Simulation summary

Crystal  Symmetry  Case  Theory  Remark  Result
CrCoLa2O6  R-3  600 K  r2SCAN+U  -  lattice thermal conductivity κL in the a direction 2.0 W/mK; lattice thermal conductivity κl in the b direction 2.0 W/mK; lattice thermal conductivity along [001] 2.3 W/mK
AgTeBr4  Cccm  -  r2SCAN+rVV10  -  total DOS at the Fermi energy calculated with SOC 0.16 per eV per atom
tristrontium tungstate  I41/a  spin-paired calculation  r2SCAN+U  -  average volume per atom 14 Å^3/atom
film of Mg(0001) on Li2AgSb(110)  -  -  r2SCAN+rVV10  this method failed a lab check: work of separation  W_sep 0.886 J/m²
KFeGe2O6  C2/c  -  r2SCAN+U  -  E_above_hull 23 meV/atom; D_calc 4.45 g cm⁻³
silicon(IV) sulfide  P21/c  P at the Si position  hybrid DFT (HSE06)  -  (+/0) thermodynamic transition level above the valence band edge 2.56 eV; (+/0) thermodynamic transition level below the conduction band edge 1.52 eV; (0/-) thermodynamic transition level above the valence band edge 2.64 eV; (0/-) thermodynamic transition level below the conduction band edge 1.44 eV
Mo3WSe8  P-6m2  -  r2SCAN shifted to the HSE06 gap + SOC  -  refractive index at 589 nm (E ⊥ c) 4.77; refractive index along the c axis at 589 nm 3.38
La4CBi2  I4/mmm  -  r2SCAN+rVV10  metallic, and in good metals electrons carry most of the heat  K/μ 2.46; longitudinal wave velocity 3.42 km/s; shear wave velocity 1.76 km/s; average sound velocity 1.97 km/s; Debye temperature 185 K; κph,min 0.39 W/mK